Within r2SCAN+rVV10, Hf₃Te₂ (space group I4/mmm, no. 139) is found to have a specific heat at 300 K of 0.156 J/(g K) and an electrons part of heat capacity of 1.5 J/(mol K). Within PBEsol+DMFT, PtTi₃S₃Se₅ (space group P3m1, no. 156) is found to have an electronic heat capacity coefficient γ of 3.46 mJ/(mol K²). MoNiRh (space group Imm2) was studied in r2SCAN, where its energy above hull equals 19 meV/atom, its cohesive energy equals 5.37 eV/atom, its states at Fermi level equals 0.71 per eV per atom, its unenhanced Sommerfeld coefficient equals 5.04 mJ/(mol K²) and its density equals 10.8 g/cm³. Pt3Ni2Cu (space group P4/mmm) was studied in PBEsol+DMFT, where its electronic heat capacity coefficient γ equals 41.382 mJ/(mol K²). Within r2SCAN+rVV10, 83.2HfO₂–11.6ZrO₂–5.3Lu₂O₃ glass (mol%) (remark: a learned potential made the glass) is found to have a vibrational entropy at 300 K of 2.47 k_B per atom and a zero-point energy of 66.5 meV/atom. Mn₃Cd₂O₈ (space group C2/m, no. 12) was studied in r2SCAN+U, where its isochoric heat capacity (50 K) equals 30 J/(mol K), its isochoric heat capacity (100 K) equals 83 J/(mol K), its isochoric heat capacity (200 K) equals 181 J/(mol K), its isochoric heat capacity (298 K) equals 238 J/(mol K), its isochoric heat capacity (600 K) equals 298 J/(mol K) and its isochoric heat capacity (1000 K) equals 315 J/(mol K). Within r2SCAN, CuCaP₂ (space group Cmcm, no. 63) is found to have an energy above hull of 121 meV/atom, a cohesive energy of 3.85 eV/atom, a states at Fermi level of 0.25 per eV per atom, an unenhanced Sommerfeld coefficient of 2.36 mJ/(mol K²) and a density of 3.96 g/cm³. Within r2SCAN+DMFT at 600 K with a fixed double counting, TaZr₂C₂ (space group C2/c, no. 15) is found to have a magnetic ions' share of the states at the poorer edge of the gap by DMFT, taken as 0 if there is no gap or a wide band sets it of 0.00 % and an electronic heat capacity coefficient by DMFT of 4.05 mJ/(mol K²). IrFe₆Ge (space group P4/mmm, no. 123) was studied in r2SCAN, where its energy above hull equals 50 meV/atom, its cohesive energy equals 4.95 eV/atom, its states at Fermi level equals 0.62 per eV per atom, its unenhanced Sommerfeld coefficient equals 11.60 mJ/(mol K²), its density equals 9.91 g/cm³ and its formation energy with spin-orbit coupling equals -0.071 eV/atom. Within PBEsol+DMFT, CuBa₂O₃ (space group Immm, no. 71) (+1.5% biaxial strain in the (001) plane) is found to have an electronic heat capacity coefficient γ of 1.932 mJ/(mol K²). CdAu₂ (space group Immm, no. 71) was studied in r2SCAN, where its lowest optical phonon at the zone centre (negative if imaginary) equals 61.41 cm⁻¹, its mean linear thermal expansion coefficient at 300 K equals 24.11 10⁻⁶/K, its mean Grüneisen parameter at 300 K equals 3.782, its heat capacity at constant pressure at 300 K equals 80.40 J/(mol K) and its entropy at 298.15 K equals 154.29 J/(mol K). Within r2SCAN, Pd₃IrGe₄ (space group Pm, no. 6) is found to have an energy above hull of 0.0 meV/atom, a cohesive energy of 4.78 eV/atom, a states at Fermi level of 0.24 per eV per atom, an unenhanced Sommerfeld coefficient of 4.48 mJ/(mol K²), a density of 10.44 g/cm³ and a formation energy with spin-orbit coupling of -0.408 eV/atom. Within r2SCAN, AuAgP₃ (space group C2/m, no. 12) is found to have a vibrational entropy (50 K) of 29.0 J/(mol K), a vibrational entropy (100 K) of 65.0 J/(mol K), a vibrational entropy (200 K) of 121.0 J/(mol K), a vibrational entropy (298 K) of 162.5 J/(mol K), a vibrational entropy (600 K) of 243.5 J/(mol K) and a vibrational entropy (1000 K) of 306.0 J/(mol K). Within r2SCAN, Pt₃MnSr₂Ge₄ (space group P4̄m2, no. 115) is found to have an energy above hull of 13 meV/atom, a cohesive energy of 4.71 eV/atom, a states at Fermi level of 0.39 per eV per atom, an unenhanced Sommerfeld coefficient of 9.2 mJ/(mol K²), a density of 9.28 g/cm³ and a formation energy with spin-orbit coupling of -0.759 eV/atom. Within r2SCAN, GaZn₂Ti (space group P4/mmm, no. 123) is found to have an energy above hull of 0.0 meV/atom, a cohesive energy of 2.99 eV/atom, a states at Fermi level of 0.34 per eV per atom, an unenhanced Sommerfeld coefficient of 3.24 mJ/(mol K²) and a density of 7.04 g/cm³. Ni₂GeS₄ (space group Fd3̄m, no. 227) was studied in PBEsol+DMFT, where its electronic heat capacity coefficient γ equals 26.138 mJ/(mol K²). CuSiAsS (space group R3m, no. 160) was studied in r2SCAN, where its entropy at 298.15 K equals 110.00 J/(mol K). AlNi₅P (space group P4/mmm, no. 123) was studied in r2SCAN, where its energy above hull equals 0.0 meV/atom, its cohesive energy equals 4.86 eV/atom, its states at Fermi level equals 0.15 per eV per atom, its unenhanced Sommerfeld coefficient equals 2.45 mJ/(mol K²) and its density equals 7.45 g/cm³. SrNiAl2 (space group R3m) was studied in PBEsol+DMFT, where its electronic heat capacity coefficient γ equals 6.352 mJ/(mol K²). RhFe₄Cr (space group F4̄3m, no. 216) (+2.25% biaxial strain in the (001) plane) was studied in PBEsol+DMFT, where its electronic heat capacity coefficient γ equals 153.12 mJ/(mol K²). Within PBEsol+DMFT, D019 Co₃W (space group P6₃/mmc, no. 194) (+3% biaxial strain in the (10-10) plane) is found to have an electronic heat capacity coefficient γ of 21.636 mJ/(mol K²). Within PBEsol+DMFT, MoNb₂S₂Se₄ (space group P3m1, no. 156) is found to have an electronic heat capacity coefficient γ of 15.858 mJ/(mol K²). As measured, unstrained Ti (P63/mmc) has a Sommerfeld coefficient of 3.41 mJ/(mol K²). alpha-Ti (-0.5% biaxial strain in the (11-20) plane) was studied in PBEsol+DMFT, where its electronic heat capacity coefficient γ equals 2.693 mJ/(mol K²). Within PBEsol+DMFT, Ni₉CrSc₂ (space group P4/mmm, no. 123) (+1.5% uniaxial strain along [001], other dimensions held) is found to have an electronic heat capacity coefficient γ of 54.07 mJ/(mol K²).